MgRh4Sn6 (space group I-42m); r2SCAN meta-GGA; interband ε2 (0.5 eV) 32; interband ε2 (0.75 eV) 26; interband ε2 (1 eV) 17; interband ε2 (1.25 eV) 13; interband ε2 (1.5 eV) 15; interband ε2 (2 eV) 16
Ta3Ti3Sb2 (space group R32); r2SCAN meta-GGA; interband ε2 (0.5 eV) 75; interband ε2 (0.75 eV) 36; interband ε2 (1 eV) 24; interband ε2 (1.25 eV) 28; interband ε2 (1.5 eV) 31; interband ε2 (2 eV) 24